DFT results

formula & space group & system & theory & result \\
\hline
Li4Np3VSe8 & R-3m & 237Np Mössbauer spectrum & r2SCAN meta-GGA & Np isomer shift δ (vs. NpAl₂) 13 mm/s \\
cesium neptunate (Cs₂NpO₄) & No. 139 & 237Np Mössbauer spectroscopy & r2SCAN meta-GGA & Np isomer shift δ (vs. NpAl₂) -57 mm/s \\
RbAgNpCl6 & P-31c & 237Np Mössbauer spectrum & r2SCAN meta-GGA & Np isomer shift δ (vs. NpAl₂) -4 mm/s \\
Tl2YNpO6 & Fm-3m & 237Np Mössbauer spectrum & r2SCAN meta-GGA & Np isomer shift δ (vs. NpAl₂) -83 mm/s; e²qQ for Np 0.00 mm/s \\